Calculated properties

With HSE06 hybrid DFT, we obtain for trigonal cesium sodium cadmium fluoride Cs3NaCd2F9 [P-3m1, no. 164] a calculated bandgap E_g for a single spin orientation of 7.03 eV.

Calculations on monoclinic sodium manganese chromium selenide Na3Mn2CrSe6 [C2/m, no. 12] with HSE06 hybrid DFT yield a calculated bandgap E_g for a single spin orientation of 2.79 eV.